According to r2SCAN+U, FeGaIrO6 in P-31c has a mean on site force constant (Fe) of 148 N/m, a mean on site force constant (Ga) of 253 N/m, a mean on site force constant (Ir) of 744 N/m and a mean on site force constant (O) of 227 N/m.
At the DFT-PBEsol level, NaLiSn2Br6 in R3 (remark: without LO-TO splitting) shows a highest zone-center phonon frequency of 212 cm-1.
At the a learned potential, on a structure that the potential relaxed and DFT didn't level, Pt2Se4Zr in R-3m shows a volume by a learned potential, on a structure that it relaxed and DFT didn't of 24.69 Å³ per atom, a formation energy by a learned potential, on a structure that it relaxed and DFT didn't of -0.647 eV per atom and an energy above rivals by a learned potential, on a structure that it relaxed and DFT didn't of 219 meV per atom.
At the r2SCAN+rVV10 level, Mg2Cd2Te3Se in C2 shows a formation energy of -0.84 eV/atom.
According to r2SCAN+rVV10, NY2 in P-3m1 has an interband ε2 (3 eV) of 4.4 and an interband ε2 (5 eV) of 5.7.
According to r2SCAN+rVV10, YMoSe3 in P4/mmm has a density of 6.27 g/cm³, an energy above competing phases of 346 meV/atom, a cohesive energy of 4.78 eV/atom and a states at Fermi level of 0.16 per eV per atom.
According to r2SCAN+rVV10, Bi2CaRh in P4/nmm has a bulk modulus of 54 GPa.
According to hybrid DFT (HSE06), Si on Mg's site in wadsleyite (Mg2SiO4) in Imma (site 8g at 0.25 0.63 0.25) (remark: further charges may be stable) has a transition level above valence band (+2/0) of 4.66 eV and a transition level below conduction band (+2/0) of 1.97 eV.
According to r2SCAN+rVV10, AgAlSe2 in P42/m has an energy above hull of 97 meV/atom, a cohesive energy of 3.69 eV/atom and a density of 4.31 g/cm³. Measurements on AgAlSe2 (chalcopyrite, I-42d) find a density of 5.07 g/cm³ (X-ray).
According to DFT (r2SCAN), CsF6HRh in P-1 has an electrons per atom (filled shells, F 2p) of 5.5 and a band centre from the valence band top (filled shells, F 2p) of -3.75 eV.
According to DFT (r2SCAN), MnNiSb2 in P-3m1 has an elastic constant (C11) of 122 GPa, an elastic constant (C12) of 48.0 GPa, an elastic constant (C13) of 59.0 GPa, an elastic constant (C33) of 130 GPa, an elastic constant (C44) of 52.0 GPa and an elastic constant (C14) of -7.0 GPa.
According to DFT (r2SCAN), lithium on an aluminum antimonide (001) substrate has an interface energy of -2.10 J/m².